First-principles data

1. CsCl-type PdIn: r²SCAN maximum phonon frequency 169 cm⁻¹, centroid of the phonon DOS 103 cm⁻¹, T$_D$ derived from the average phonon frequency 198 K, widest gap in the phonon density of states 0 cm⁻¹, zero-point energy (ZPE) 19.2 meV per atom, constant-volume specific heat (Cv, 298 K) 0.220 J g⁻¹ K⁻¹
2. C$_4$H$_{14}$F$_2$N$_2$O$_{10}$P$_2$U$_2$ (space group P$\bar{1}$): r²SCAN+rVV10 maximum phonon frequency 3300 cm⁻¹, zone-center wavenumber ν$_{LO}$ of the highest longitudinal mode 3299 cm⁻¹, centroid of the phonon DOS 983 cm⁻¹, T$_D$ derived from the average phonon frequency 1886 K, widest gap in the phonon density of states 826 cm⁻¹, zero-point energy (ZPE) 182.8 meV per atom